La2YF3At6 in #8 | r²SCAN+D3(BJ) | average distance between La and its 3 nearest neighbours 2.514 Å | average distance between Y and its 3 nearest neighbours 2.338 Å